Computed values

[r2SCAN] CaSnGe in P3m1: absorption cross section per unit volume of a small sphere in water from 400 to 700 nm = 7.3 μm²/μm³, absorption cross section per unit volume of a small sphere in water from 700 to 1350 nm = 2.1 μm²/μm³
[r2SCAN] Hf2SnC in R-3m: absorption cross section per unit volume of a small sphere in water from 400 to 700 nm = 14 μm²/μm³, absorption cross section per unit volume of a small sphere in water from 700 to 1350 nm = 6.8 μm²/μm³
[r2SCAN] Y2CoCdC in P4/mmm: absorption cross section per unit volume of a small sphere in water from 400 to 700 nm = 16 μm²/μm³, absorption cross section per unit volume of a small sphere in water from 700 to 1350 nm = 7.9 μm²/μm³
[r2SCAN] CaNi4Si6 in I-42m: absorption cross section per unit volume of a small sphere in water from 400 to 700 nm = 11 μm²/μm³, absorption cross section per unit volume of a small sphere in water from 700 to 1350 nm = 6.5 μm²/μm³
[r2SCAN] Pd8GaTe2 in Immm: absorption cross section per unit volume of a small sphere in water from 400 to 700 nm = 19 μm²/μm³, absorption cross section per unit volume of a small sphere in water from 700 to 1350 nm = 5.1 μm²/μm³
[r2SCAN] Ag2CuSiSe4 in I-4: absorption cross section per unit volume of a small sphere in water from 400 to 700 nm = 3.9 μm²/μm³, absorption cross section per unit volume of a small sphere in water from 700 to 1350 nm = 16 μm²/μm³
[r2SCAN] YScPd4Al2 in P-6m2: absorption cross section per unit volume of a small sphere in water from 400 to 700 nm = 24 μm²/μm³, absorption cross section per unit volume of a small sphere in water from 700 to 1350 nm = 5.2 μm²/μm³
[r2SCAN] Ti2PdPt9 in P4/mmm: absorption cross section per unit volume of a small sphere in water from 400 to 700 nm = 8.6 μm²/μm³, absorption cross section per unit volume of a small sphere in water from 700 to 1350 nm = 2.9 μm²/μm³
[r2SCAN] SrCaCuAu in Amm2: absorption cross section per unit volume of a small sphere in water from 400 to 700 nm = 35 μm²/μm³, absorption cross section per unit volume of a small sphere in water from 700 to 1350 nm = 8.1 μm²/μm³
[r2SCAN] SrY12Ni6 in Im-3: absorption cross section per unit volume of a small sphere in water from 400 to 700 nm = 19 μm²/μm³, absorption cross section per unit volume of a small sphere in water from 700 to 1350 nm = 5.6 μm²/μm³
[r2SCAN] ScTi2GaN in P4/mmm: absorption cross section per unit volume of a small sphere in water from 400 to 700 nm = 11 μm²/μm³, absorption cross section per unit volume of a small sphere in water from 700 to 1350 nm = 5.4 μm²/μm³
[r2SCAN] Ca2Pt4Ga3Bi in P-4m2: absorption cross section per unit volume of a small sphere in water from 400 to 700 nm = 24 μm²/μm³, absorption cross section per unit volume of a small sphere in water from 700 to 1350 nm = 4.3 μm²/μm³
[r2SCAN] Gd2Ni7 in R-3m: absorption cross section per unit volume of a small sphere in water from 400 to 700 nm = 15 μm²/μm³, absorption cross section per unit volume of a small sphere in water from 700 to 1350 nm = 4.1 μm²/μm³
[r2SCAN] TiAgAu2 in P4/mmm: absorption cross section per unit volume of a small sphere in water from 400 to 700 nm = 21 μm²/μm³, absorption cross section per unit volume of a small sphere in water from 700 to 1350 nm = 4.5 μm²/μm³
[r2SCAN] Rb3Cu8Se6 in C2/m: absorption cross section per unit volume of a small sphere in water from 400 to 700 nm = 7.5 μm²/μm³, absorption cross section per unit volume of a small sphere in water from 700 to 1350 nm = 2.9 μm²/μm³
[r2SCAN] Y6PdSi2 in P-62m: absorption cross section per unit volume of a small sphere in water from 400 to 700 nm = 17 μm²/μm³, absorption cross section per unit volume of a small sphere in water from 700 to 1350 nm = 7.3 μm²/μm³